Ni3Si (P63/mmc) by AM05 => unit cell volume (8 atoms) 82.69 Å³, volume per atom 10.34 Å³
titanium gallium boride (Ti4GaB7) (Cmcm, no. 63) by r2SCAN meta-GGA => cell volume 455.0 Å³, number of formula units Z 4, volume per atom 9.480 Å³
Y-Zn-Tl compound YZn2Tl (Cmcm, no. 63) by r2SCAN meta-GGA => cell volume 329.0 Å³, number of atoms in the cell 16
titanium niobium aluminum carbide (Ti5NbAl2C4) (P3m1, no. 156) by MS-B86bl => unit cell volume 154.6 Å³, number of atoms in the cell 12
magnesium titanate (C2/c, no. 15) by rigid-ion Morse (force field) => cell volume V (40 atoms) 479.2 Å³, volume per atom 11.98 Å³
potassium lithium hafnium sulfide (K2Li2HfS4) (C2/m, no. 12) by r2SCAN meta-GGA => unit cell volume 384.1 Å³, number of atoms in the cell 18, volume per atom 21.34 Å³
FeMnSb2O8 (Cmmm) by DFT (PBEsol) => conventional cell volume 263.6 Å³, number of formula units Z 2
C14 ScFe2 by r2SCAN meta-GGA => cell volume V 175.3 Å³, number of atoms in the cell 12
Fe2CoNiB2 (Pma2) by DFT (PBEsol) => unit cell volume (Z = 2) 102.4 Å³
CsTlSnCl5Br (Imm2, no. 44) by HSE06 hybrid DFT => cell volume (Z = 2) 597.8 Å³, volume per atom 33.21 Å³
GdAs23Te12Se24 (Cm, no. 8) by r2SCAN+rVV10 => volume of the conventional unit cell 3164 Å³, number of atoms in the cell 120, volume per atom 26.37 Å³
Ce-Sn compound CeSn3 (Pm-3m, no. 221) by MS2 => cell volume V (Z = 1) 104.2 Å³